tetragonal BaErMn₂O₅ (P4/nmm)
functional: r2SCAN+U
net moment without 4f moments: 0.00 μB per formula unit

cotunnite HfO2 (Pnma), V on Hf's site
functional: r2SCAN with HSE06 band edges
unpaired electrons (charge +1): 0.00
unpaired electrons (charge 0): 1
unpaired electrons (charge -1): 2
unpaired electrons (charge -2): 3

SrMn4P2 (Cmmm)
functional: DFT-r2SCAN
electrons per atom (filled shells, Mn 3d): 5.7
band centre from the Fermi level (filled shells, Mn 3d): -3.03 eV
electrons per atom (filled shells, P 3p): 4.3
band centre from the Fermi level (filled shells, P 3p): -3.59 eV

orthorhombic CuGeO₃ (Pmma)
functional: revPBE
remark: it relaxed far from the starting structure
energy of formation: -1.07 eV per atom

orthorhombic Cr₃Rh₅ (Cmmm)
functional: DFT-r2SCAN
magnetisation: 0.17 T
spin polarisation at Fermi level: 11 %

V2Co3 (I4/mmm), at 4 GPa
functional: PBEsol+SOC
net moment: 0.37 μB per atom

trigonal Pt₃Ag₂Cu (P3̄m1)
functional: DFT-HSE06
lowest optical phonon at the zone centre (negative if imaginary): 33.41 cm⁻¹

Zr2TiAu (P42/mmc)
functional: DFT-r2SCAN
mean Bader charge (Zr): 0.80 e
mean Bader charge (Ti): 0.79 e
mean Bader charge (Au): -2.39 e